{"compound": "Pd2Pt9Ag", "space_group": "P4/mmm", "method": "r2SCAN meta-GGA", "computed band gap in the presence of spin-orbit coupling [eV]": 0.00}